First-principles data

Q: What does r2SCAN+U give for CaVF4 (C2/c)?
A: The maximum phonon wavenumber is 585 cm⁻¹, the frequency of the uppermost LO branch as q → 0 is 573 cm⁻¹, the DOS-weighted average phonon frequency ωav is 266 cm⁻¹, the Debye temperature θD from the average phonon frequency is 511 K, the largest phonon band gap is 0 cm⁻¹ and the E_ZPE is 49.5 meV/atom.

Q: What does r2SCAN+rVV10 give for AgInTeSe (Cc)?
A: The maximum phonon wavenumber is 219 cm⁻¹, the frequency of the uppermost LO branch as q → 0 is 219 cm⁻¹, the DOS-weighted average phonon frequency ωav is 112 cm⁻¹, the Debye temperature θD from the average phonon frequency is 215 K, the largest phonon band gap is 8 cm⁻¹ and the E_ZPE is 20.9 meV/atom.

Task: estimate the r²SCAN result for ZrFeRhAl (F-43m) (remark: may be too low, without LO-TO splitting).
Answer: maximum phonon wavenumber 355 cm⁻¹

Q: What does r2SCAN+rVV10 give for MgCd3Te4 (I-42m)?
A: The maximum phonon wavenumber is 264 cm⁻¹, the frequency of the uppermost LO branch as q → 0 is 264 cm⁻¹, the DOS-weighted average phonon frequency ωav is 116 cm⁻¹, the Debye temperature θD from the average phonon frequency is 223 K, the largest phonon band gap is 86 cm⁻¹ and the E_ZPE is 21.6 meV/atom.

Q: What does r²SCAN give for NbCoGe (Pnma)?
A: The maximum phonon wavenumber is 319 cm⁻¹, the DOS-weighted average phonon frequency ωav is 207 cm⁻¹, the Debye temperature θD from the average phonon frequency is 397 K, the largest phonon band gap is 9 cm⁻¹, the E_ZPE is 38.5 meV/atom and the constant-volume specific heat (Cv, 298 K) is 0.305 kJ/(kg K).

Task: estimate the r2SCAN+rVV10 result for BaBAsS4 (Pnma).
Answer: maximum phonon wavenumber 955 cm⁻¹, frequency of the uppermost LO branch as q → 0 955 cm⁻¹, DOS-weighted average phonon frequency ωav 265 cm⁻¹, Debye temperature θD from the average phonon frequency 508 K, largest phonon band gap 332 cm⁻¹ and E_ZPE 49.2 meV/atom

Task: estimate the r2SCAN+U result for HfVF6 (Fm-3m) (remark: has imaginary modes).
Answer: maximum phonon wavenumber 661 cm⁻¹